DFT results

compound & space group & system & theory & lowest zone-center optical phonon frequency (negative if imaginary) [cm⁻¹] & orientation-averaged linear thermal expansion coefficient α$_L$(300 K) [ppm/°C] & linear thermal expansion coefficient perpendicular to the c axis at 300 K [ppm/°C] & linear thermal expansion coefficient parallel to the c axis at 300 K [ppm/°C] & Grüneisen coefficient at a temperature of 300 K & C$_P$(T = 300 K) [J/(mol K)] \\
\hline
Mg$_3$BN$_3$ & P4/mmm, No. 123 & external pressure of 5 GPa & LDA & 145.8 & 8.992 & 10.10 & 6.771 & 1.415 & 120.82 \\